{"compound": "YbPd2Ge2", "space_group": "I4/mmm", "method": "DFT (r2SCAN)", "E_hull [meV/atom]": 0.0, "cohesive energy (E_coh) [eV/atom]": 4.36, "electronic density of states at the Fermi level N(EF) [per eV per atom]": 0.83, "Sommerfeld constant without mass enhancement [mJ/(mol K²)]": 9.70, "density [g/cm3]": 9.62, "formation enthalpy with spin-orbit coupling [eV/atom]": -0.765}
{"compound": "NdS", "space_group": "Fm-3m", "method": "DFT (r2SCAN)", "E_hull [meV/atom]": 0.0, "electronic density of states at the Fermi level N(EF) [per eV per atom]": 0.45, "Sommerfeld constant without mass enhancement [mJ/(mol K²)]": 2.12, "density [g/cm3]": 6.15, "measured": "Sommerfeld coefficient = 3.56 mJ/(mol K²), density = 6.36 g/cm³ (cubic, theoretical density)"}
{"compound": "Li2CaAu2As2", "space_group": "R-3m", "method": "DFT (r2SCAN)", "E_hull [meV/atom]": 0.0, "cohesive energy (E_coh) [eV/atom]": 3.34, "electronic density of states at the Fermi level N(EF) [per eV per atom]": 0.13, "Sommerfeld constant without mass enhancement [mJ/(mol K²)]": 2.10, "density [g/cm3]": 7.56, "formation enthalpy with spin-orbit coupling [eV/atom]": -0.801}
{"compound": "TiV2Ga3", "space_group": "Cmmm", "system": "ε_[010] = -1.2%, uniaxial", "method": "PBEsol+DMFT", "γ [mJ/(mol K²)]": 9.276}
{"compound": "ZrNiSi4", "space_group": "R-3m", "method": "DFT (r2SCAN)", "entropy at 298.15 K [J/(mol K)]": 135.36}
{"compound": "NdPt4In", "space_group": "F-43m", "method": "DFT (r2SCAN)", "remark": "4f levels left out", "E_hull [meV/atom]": 0.0, "electronic density of states at the Fermi level N(EF) [per eV per atom]": 0.54, "Sommerfeld constant without mass enhancement [mJ/(mol K²)]": 7.62, "density [g/cm3]": 15.39, "formation enthalpy with spin-orbit coupling [eV/atom]": -0.844}
{"compound": "LaNi3Si2", "space_group": "P63/mmc", "method": "DFT (r2SCAN)", "E_hull [meV/atom]": 29, "cohesive energy (E_coh) [eV/atom]": 5.22, "electronic density of states at the Fermi level N(EF) [per eV per atom]": 0.60, "Sommerfeld constant without mass enhancement [mJ/(mol K²)]": 8.52, "density [g/cm3]": 6.67}
{"compound": "YZnGa", "space_group": "Immm", "method": "DFT (r2SCAN)", "E_hull [meV/atom]": 38, "cohesive energy (E_coh) [eV/atom]": 3.45, "electronic density of states at the Fermi level N(EF) [per eV per atom]": 0.57, "Sommerfeld constant without mass enhancement [mJ/(mol K²)]": 4.05, "density [g/cm3]": 6.17}
{"compound": "CsTcBr6", "space_group": "C2/m", "method": "r2SCAN+rVV10", "E_hull [meV/atom]": 97, "cohesive energy (E_coh) [eV/atom]": 2.89, "electronic density of states at the Fermi level N(EF) [per eV per atom]": 0.54, "Sommerfeld constant without mass enhancement [mJ/(mol K²)]": 10.16, "density [g/cm3]": 4.32}
{"compound": "Y5AuGa4", "space_group": "P4/mmm", "method": "DFT (r2SCAN)", "E_hull [meV/atom]": 104, "cohesive energy (E_coh) [eV/atom]": 4.24, "electronic density of states at the Fermi level N(EF) [per eV per atom]": 0.44, "Sommerfeld constant without mass enhancement [mJ/(mol K²)]": 10.4, "density [g/cm3]": 6.70, "formation enthalpy with spin-orbit coupling [eV/atom]": -0.705}
{"compound": "Ti3TaNb", "space_group": "C2/m", "method": "DFT (r2SCAN)", "E_hull [meV/atom]": 70, "cohesive energy (E_coh) [eV/atom]": 5.62, "electronic density of states at the Fermi level N(EF) [per eV per atom]": 1.20, "Sommerfeld constant without mass enhancement [mJ/(mol K²)]": 14.10, "density [g/cm3]": 7.87, "formation enthalpy with spin-orbit coupling [eV/atom]": 0.065}
{"compound": "Y3Fe3Bi", "space_group": "P63/m", "method": "DFT (r2SCAN)", "E_hull [meV/atom]": 111, "cohesive energy (E_coh) [eV/atom]": 4.34, "electronic density of states at the Fermi level N(EF) [per eV per atom]": 0.63, "Sommerfeld constant without mass enhancement [mJ/(mol K²)]": 10.43, "density [g/cm3]": 6.61, "formation enthalpy with spin-orbit coupling [eV/atom]": -0.240}
{"compound": "NbIr2Pt", "space_group": "P4/mmm", "method": "DFT (r2SCAN)", "E_hull [meV/atom]": 69, "cohesive energy (E_coh) [eV/atom]": 7.22, "electronic density of states at the Fermi level N(EF) [per eV per atom]": 0.58, "Sommerfeld constant without mass enhancement [mJ/(mol K²)]": 5.44, "density [g/cm3]": 18.53, "formation enthalpy with spin-orbit coupling [eV/atom]": -0.620}
{"compound": "Ba3Pt7Cu2", "space_group": "R-3m", "method": "DFT (r2SCAN)", "E_hull [meV/atom]": 9, "cohesive energy (E_coh) [eV/atom]": 5.18, "electronic density of states at the Fermi level N(EF) [per eV per atom]": 0.38, "Sommerfeld constant without mass enhancement [mJ/(mol K²)]": 10.8, "density [g/cm3]": 13.39, "formation enthalpy with spin-orbit coupling [eV/atom]": -0.667}
{"compound": "Bi3Ru3O11", "space_group": "Pn-3", "method": "DFT (r2SCAN)", "cohesive energy (E_coh) [eV/atom]": 4.59, "electronic density of states at the Fermi level N(EF) [per eV per atom]": 0.21, "Sommerfeld constant without mass enhancement [mJ/(mol K²)]": 8.5, "density [g/cm3]": 9.10, "formation enthalpy with spin-orbit coupling [eV/atom]": -1.153, "measured": "density = 8.8 g/cm³ (Bi3GaSb2O11 type, directly measured, not X-ray density)"}
{"compound": "hexagonal Al4SiC4", "method": "r2SCAN, quasi-harmonic to first order, at constant pressure, with the electrons' part, if any", "r2SCAN-calculated heat capacity Cp at 300 K [J/(mol K)]": 144.9}